First-principles data

Sr2GeO4 (strontium orthogermanate) in I4/mmm was studied in N12, where its volume of the conventional unit cell equals 178.7 Å³ and its number of atoms in the cell equals 14.

Within r²SCAN, GaTl2Te3O12 in R-3m is found to have a volume of the conventional unit cell (hexagonal axes) of 771.7 Å³ and a number of formula units Z of 3.

Within r²SCAN, CrPd2 in Immm is found to have a volume of the conventional unit cell (Z = 2) of 88.14 Å³.

Within Stillinger-Weber (force field), HgCd4Te5 in R3m is found to have a volume of the conventional unit cell (hexagonal axes, 30 atoms) of 1018 Å³.

Within GGA-PBEsol, Nb2C (niobium hemicarbide) in P-3m1 is found to have a volume of the conventional unit cell of 41.44 Å³ and a number of atoms in the cell of 3.

FeCoCaGe2 in I-4m2 was studied in r²SCAN (remark: doubtful), where its volume of the conventional unit cell (10 atoms) equals 167.6 Å³.

Within GGA-PBEsol, Pb2KCsO3 in C2 is found to have a volume of the conventional unit cell (Z = 4) of 675.7 Å³.

CrBi2Ba3O3 in P-6m2 was studied in r²SCAN, where its volume of the conventional unit cell equals 473.9 Å³ and its number of formula units Z equals 2.

MgCd2Se2Te in P3m1 was studied in r²SCAN, where its volume of the conventional unit cell (6 atoms) equals 181.6 Å³ and its volume per atom equals 30.27 Å³.

Within r2SCAN+rVV10, BiBaKO4 in I4mm is found to have a volume of the conventional unit cell (14 atoms) of 237.0 Å³.

Within r2SCAN+rVV10, Ag4Se in P2_1/c is found to have a volume of the conventional unit cell of 367.0 Å³ and a number of atoms in the cell of 20.

Within r²SCAN, HfYSb in P4/nmm is found to have a volume of the conventional unit cell (6 atoms) of 150.2 Å³ and a volume per atom of 25.03 Å³.

Within PET-OMAD-S (machine-learned potential), Pb2GeSn in P3m1 is found to have a volume of the conventional unit cell of 278.8 Å³ and a number of formula units Z of 2.

Within MACE-MPA-0 (machine-learned potential), RuNbSi in F-43m is found to have a volume of the conventional unit cell (Z = 4) of 212.8 Å³.

Ga7PAs6 in R3m was studied in SevenNet-0 (machine-learned potential), where its volume of the conventional unit cell (hexagonal axes, Z = 3) equals 979.5 Å³.

C4H3F2N in Pbca was studied in rVV10, where its volume of the conventional unit cell (80 atoms) equals 801.5 Å³.